Calculated properties

Q: What does DFT-r2SCAN give for zirconium replacing tantalum (8-fold site) in NbTa2W4 (space group Cm, no. 8) (1-in-8 replacement)?
A: The substitutional energy is 0.9 eV.

Q: What does vdW-DF give for lithium replacing calcium in CaCu2O3 (space group Pmmn, no. 59) (1-in-8 replacement) (remark: doubtful: it includes the strain energy of another functional's geometry)?
A: The substitutional energy is 3.3 eV.

Q: What does GAM give for Au substituting for Cu in Zr4CuAs (space group P4/mcc) (1 in 4) (remark: doubtful: it includes the strain energy of another functional's geometry)?
A: The substitutional energy is -0.4 eV.

Q: What does PET-OMat-S (machine-learned potential) give for lutetium replacing tin in L12 Pt3Sn (1-in-8 replacement)?
A: The substitutional energy is -2.8 eV.